{"compound": "GaNiRh2", "space_group": "P4/mmm", "method": "DFT-r2SCAN", "bulk modulus [GPa]": 219}
{"compound": "ZrNiCuAl", "space_group": "P-6m2", "method": "EAM (force field)", "bulk modulus [GPa]": 106}
{"compound": "AlTi2B6", "space_group": "P6/mmm", "method": "DFT-r2SCAN", "bulk modulus [GPa]": 234}
{"compound": "Sn3Cu2Mn2", "space_group": "Pnma", "method": "DFT-r2SCAN", "bulk modulus [GPa]": 76}
{"compound": "GdCu3(OH)6Cl3", "space_group": "P-3m1", "method": "DFT-r2SCAN", "bulk modulus [GPa]": 65}
{"compound": "Pd6InBBi", "space_group": "F-43m", "method": "DFT-PBEsol", "bulk modulus [GPa]": 159}
{"compound": "Cu3HfSe4", "space_group": "P-43m", "method": "PET-MAD-S 1.6 (machine-learned potential)", "bulk modulus [GPa]": 29}
{"compound": "Zr2Sc", "space_group": "Cmcm", "method": "DFT-r2SCAN", "bulk modulus [GPa]": 76}
{"compound": "Pd2RbF5", "space_group": "Imma", "method": "DFT-r2SCAN", "bulk modulus [GPa]": 38}
{"compound": "BaV2O6·H2O", "space_group": "P2_12_12_1", "method": "MS2, Reuss's bound, as under hydrostatic pressure", "bulk modulus [GPa]": 30}
{"compound": "Ga3BN2As2", "space_group": "Pm", "method": "MACE-MPA-0 (machine-learned potential)", "bulk modulus [GPa]": 73}
{"compound": "VZrGe", "space_group": "I4/mmm", "method": "DFT-r2SCAN", "bulk modulus [GPa]": 132}
{"compound": "GaTlSe2", "space_group": "Cc", "method": "r2SCAN+rVV10", "bulk modulus [GPa]": 34}
{"compound": "cristobalite-like GeSe2", "space_group": "I-42d", "method": "r2SCAN+rVV10", "bulk modulus [GPa]": 23}
{"compound": "Tc3KAs2", "space_group": "C2/m", "method": "DFT-r2SCAN", "bulk modulus [GPa]": 64}
{"compound": "Al5AuTi6", "space_group": "P2/m", "method": "DFT-r2SCAN", "bulk modulus [GPa]": 122}
{"compound": "CsRbAu2SSe", "space_group": "Amm2", "method": "PET-MAD-S 1.6+D3(BJ) (machine-learned potential)", "bulk modulus [GPa]": 17}
{"compound": "ScAg4Y3S8", "space_group": "R-3m", "method": "r2SCAN+rVV10", "bulk modulus [GPa]": 76}
{"compound": "Nb2Ti3Cr3O16", "space_group": "P1", "method": "r2SCAN+U", "bulk modulus [GPa]": 121}
{"compound": "SnBrI3", "space_group": "P2_1", "method": "r2SCAN+D3(BJ)", "bulk modulus [GPa]": 5}
{"compound": "NbSnO4", "space_group": "Cm", "method": "DFT-r2SCAN", "bulk modulus [GPa]": 157}
{"compound": "CoFeLaB2", "space_group": "I-4m2", "method": "DFT-r2SCAN", "bulk modulus [GPa]": 141}
{"compound": "MnNa6Te4", "space_group": "P6_3mc", "method": "r2SCAN+rVV10", "bulk modulus [GPa]": 22}
{"compound": "SrAl2As2", "space_group": "P2/m", "method": "DFT-r2SCAN", "bulk modulus [GPa]": 58}